crystal, symmetry, case, method, remark, result
Mn8Si, "I4/mmm, #139", "neutral Mn vacancy (next to 10 Mn and 2 Si), 27-atom simulation cell", r²SCAN, doubtful, spin polarization ratio near the Fermi energy 2.29 %
Pd5CuTi2, "I4/mmm, #139", biaxially strained by -3.6% in the (001) plane, r²SCAN, -, spin polarization ratio near the Fermi energy 80.39 %; max. atomic spin moment ms 0.525 Bohr magnetons; strain energy 32.41 meV/atom; average in-plane stress (tensile positive) -10.84 GPa
Fe3As(111) slab, "Pm-3m, #221", 4.1-Å-thick slab, MS-B86bl, doubtful, spin polarization ratio near the Fermi energy -6.42 %
Sc2Co3Al, R-3m, "Cd substituting for Al, 1 in 4", r²SCAN, -, spin polarization ratio near the Fermi energy -23.92 %; total spin magnetic moment of the cell 15.59 Bohr magnetons; max. atomic spin moment ms 1.665 Bohr magnetons
Cu2PdCoN, "P4/mmm, #123", biaxially strained by -3% in the (001) plane, r²SCAN, -, spin polarization ratio near the Fermi energy -64.16 %; max. atomic spin moment ms 1.722 Bohr magnetons; average in-plane stress (tensile positive) -8.950 GPa
Ti4Al3, -, "(0001) film, about 11 Å thick, with In for the outermost Al", r²SCAN, -, spin polarization ratio near the Fermi energy 0.99 %; max. atomic spin moment ms 1.197 Bohr magnetons
AgEu4As, "Cmmm, #65", -, r²SCAN+D3(BJ), -, spin polarization ratio near the Fermi energy 68.94 %; VRH shear modulus G 18.44 GPa; Hill Young's modulus EH 45.02 GPa; max. atomic spin moment ms 7.125 Bohr magnetons; Hill-averaged Poisson ratio 0.221; longitudinal sound velocity vl (polycrystalline) 2.664 km/s
CoFe5MnGe, "P2/m, #10", biaxially strained by +3% in the (100) plane, r²SCAN, -, spin polarization ratio near the Fermi energy -36.12 %; max. atomic spin moment ms 3.008 Bohr magnetons; average in-plane stress (tensile positive) 9.610 GPa